Simulation summary

| compound | space group | functional | remark | formation energy [eV/atom] |
|---|---|---|---|---|
| K$_3$Nd$_2$AcTe$_6$ | C2/m, #12 | r2SCAN+rVV10 | - | -1.70 |
| MnPd4Al3 | R-3m | DFT-r2SCAN | - | -0.81 |
| TiPt$_2$Se$_4$Te$_2$ | P-3m1, #164 | DFT-r2SCAN | doubtful: it includes the strain energy of another functional's geometry | -0.69 |
| ordered Ba$_{0.5}$Ca$_{0.5}$Au$_5$ | Pmmm, #47 | DFT-r2SCAN | - | -0.46 |
| Ba$_4$Hf$_3$TiO$_{11}$ | P4mm, #99 | MACE-MPA-0 (machine-learned potential) | - | -3.30 |
| YCo2B2 | I4/mmm | DFT-r2SCAN | - | -0.55 |
| Rb$_2$Ta$_3$Cl$_9$ | C2/m, #12 | r2SCAN+rVV10 | - | -1.81 |
| Ba2RhCuSb2 | P-6m2 | r2SCAN+rVV10 | - | -0.81 |